warwickite-type MgGaO(BO3) / r2SCAN / electric field gradient (EFG) Vzz at magnesium nuclei 0.70 ×10²¹ V/m² / Mg-site field-gradient asymmetry parameter 0.77 / magnitude of e²qQ/h at the Mg site 3.38 MHz / highest-frequency Mg NQR line 0.928 MHz / electric field gradient (EFG) Vzz at gallium nuclei 4.86 ×10²¹ V/m² / Ga-site field-gradient asymmetry parameter 0.41
C20H40CuN6O6 (space group P-1) / r²SCAN+rVV10 / electric field gradient (EFG) Vzz at copper nuclei -7.93 ×10²¹ V/m² / Cu-site field-gradient asymmetry parameter 0.13 / magnitude of e²qQ/h at the Cu site 42.2 MHz / highest-frequency Cu NQR line 21.1 MHz
PaTcSiH2 (space group Cmcm, orthorhombic) / r2SCAN / electric field gradient (EFG) Vzz at technetium nuclei -4.86 ×10²¹ V/m² / Tc-site field-gradient asymmetry parameter 0.14 / magnitude of e²qQ/h at the Tc site 15.2 MHz / highest-frequency Tc NQR line 2.52 MHz / electric field gradient (EFG) Vzz at silicon nuclei 2.77 ×10²¹ V/m² / Si-site field-gradient asymmetry parameter 0.39
KCe2NbO6 (space group C2/m) / r²SCAN+U / electric field gradient (EFG) Vzz at potassium nuclei 2.14 ×10²¹ V/m² / K-site field-gradient asymmetry parameter 0.57 / magnitude of e²qQ/h at the K site 3.12 MHz / highest-frequency K NQR line 1.64 MHz / electric field gradient (EFG) Vzz at niobium nuclei 8.76 ×10²¹ V/m² / Nb-site field-gradient asymmetry parameter 0.04
Ba-Ca-Pt-In compound Ba2CaPt4In3 (space group P-4m2, tetragonal) / r2SCAN / electric field gradient (EFG) Vzz at barium nuclei -4.60 ×10²¹ V/m² / Ba-site field-gradient asymmetry parameter 0.36 / magnitude of e²qQ/h at the Ba site 26.3 MHz / highest-frequency Ba NQR line 13.4 MHz / electric field gradient (EFG) Vzz at calcium nuclei 2.97 ×10²¹ V/m² / Ca-site field-gradient asymmetry parameter 0.00
Sr-Ag-Sn compound SrAgSn (space group Pnma, orthorhombic) / r2SCAN / electric field gradient (EFG) Vzz at tin nuclei 12.1 ×10²¹ V/m² / Sn-site field-gradient asymmetry parameter 0.23
SrCaTe2 (space group R-3m) / r²SCAN+rVV10 / electric field gradient (EFG) Vzz at strontium nuclei -0.39 ×10²¹ V/m² / Sr-site field-gradient asymmetry parameter 0.00 / magnitude of e²qQ/h at the Sr site 2.90 MHz / highest-frequency Sr NQR line 0.483 MHz / electric field gradient (EFG) Vzz at calcium nuclei 0.155 ×10²¹ V/m² / Ca-site field-gradient asymmetry parameter 0.00
ScPdGe (space group P-6m2) / r2SCAN / electric field gradient (EFG) Vzz at scandium nuclei -0.16 ×10²¹ V/m² / Sc-site field-gradient asymmetry parameter 0.00 / magnitude of e²qQ/h at the Sc site 0.831 MHz / highest-frequency Sc NQR line 0.178 MHz / electric field gradient (EFG) Vzz at palladium nuclei 11.7 ×10²¹ V/m² / Pd-site field-gradient asymmetry parameter 0.00
potassium osmium oxide (K4OsO4) (space group C2/m, monoclinic) / r2SCAN / electric field gradient (EFG) Vzz at oxygen nuclei -2.20 ×10²¹ V/m² / magnitude of e²qQ/h at the O site 1.36 MHz / highest-frequency O NQR line 0.405 MHz
AcB2O4I (space group P-1) / r2SCAN / electric field gradient (EFG) Vzz at actinium nuclei -21.9 ×10²¹ V/m² / Ac-site field-gradient asymmetry parameter 0.57 / electric field gradient (EFG) Vzz at iodine nuclei 15.3 ×10²¹ V/m² / I-site field-gradient asymmetry parameter 0.90 / magnitude of e²qQ/h at the I site 254 MHz / highest-frequency I NQR line 68.4 MHz
RhAuBi3 (space group P21/c) / r²SCAN+rVV10 / electric field gradient (EFG) Vzz at rhodium nuclei 1.38 ×10²¹ V/m²
Ti-Rh-Ir compound Ti4RhIr (space group C2/m, monoclinic) / r2SCAN / electric field gradient (EFG) Vzz at rhodium nuclei -1.30 ×10²¹ V/m²
silver zinc manganese oxide (Ag2ZnMnO4) (space group P2/m, monoclinic) / r²SCAN+U / electric field gradient (EFG) Vzz at zinc nuclei 6.11 ×10²¹ V/m² / Zn-site field-gradient asymmetry parameter 0.16 / magnitude of e²qQ/h at the Zn site 18.0 MHz / highest-frequency Zn NQR line 5.38 MHz / electric field gradient (EFG) Vzz at manganese nuclei -4.57 ×10²¹ V/m² / Mn-site field-gradient asymmetry parameter 0.75
CaTa4Se8 (space group R-3m) / r2SCAN / electric field gradient (EFG) Vzz at calcium nuclei -1.21 ×10²¹ V/m² / Ca-site field-gradient asymmetry parameter 0.00 / magnitude of e²qQ/h at the Ca site 1.19 MHz / highest-frequency Ca NQR line 0.255 MHz
strontium molybdenum nitride (Sr3MoN4) (space group Pmn2_1, orthorhombic) / r2SCAN / electric field gradient (EFG) Vzz at molybdenum nuclei 8.54 ×10²¹ V/m² / Mo-site field-gradient asymmetry parameter 0.35 / magnitude of e²qQ/h at the Mo site 4.54 MHz / highest-frequency Mo NQR line 1.33 MHz
RbHo(SeO4)2 (space group P-3, trigonal) / r2SCAN / electric field gradient (EFG) Vzz at rubidium nuclei 3.00 ×10²¹ V/m² / Rb-site field-gradient asymmetry parameter 0.00 / magnitude of e²qQ/h at the Rb site 9.69 MHz / highest-frequency Rb NQR line 4.84 MHz / electric field gradient (EFG) Vzz at selenium nuclei -6.72 ×10²¹ V/m² / Se-site field-gradient asymmetry parameter 0.00